First-principles data

Q: What does RPA, on RPBE's structures give for the (0001) surface of α-Ta2C (P-3m1) (sites: 1)?
A: The adsorption energy ΔE_ads of H at the random-phase approximation (RPA) level is -1.26 eV.